Simulation summary

HSE06 gives potassium lithium vanadium chloride (K3LiV2Cl9) [C2/m] a computed VBM–CBM gap of 0.5 eV. r2SCAN predicts that In3As5O12 [I-43m] has a computed VBM–CBM gap of 3.0 eV. HSE06 predicts that In2S [R-3m] has a computed VBM–CBM gap of 0.0 eV. r2SCAN gives zirconium cobalt nitride (Zr3CoN) [Cmcm] a computed VBM–CBM gap of 0.0 eV. LDA predicts that InGa2Sb3 [I-4m2] (at 3 GPa) (remark: doubtful: the result may owe much to the strain of another method's geometry) has a computed VBM–CBM gap of 0.0 eV. HSE06 gives Sr3Al3Si2SbO14 [P321] (-0.75% biaxial strain in the (0001) plane) a computed VBM–CBM gap of 6.1 eV. HISS predicts that the Ba-Mn-Sn compound BaMn2Sn2 [I4/mmm] ([100], [001] shear strain component = +2.25%) has a computed VBM–CBM gap of 0.0 eV. r2SCAN predicts that MgSiF6 [Fm-3m] has a computed VBM–CBM gap of 8.6 eV. r2SCAN+rVV10 predicts that Sn5SbTe4 [R-3m] has a computed VBM–CBM gap of 0.0 eV. HSE06 predicts that the W-Ni-Al compound WNi5Al4 [P4/mmm] (biaxially strained by +3% in the (001) plane) has a computed VBM–CBM gap of 0.0 eV. LDA predicts that the Ta-Co-Ga compound TaCo2Ga [Fm-3m] has a computed VBM–CBM gap of 0.0 eV. HSE06 gives Mg2CdBr6 [P-31m] a computed VBM–CBM gap of 4.7 eV.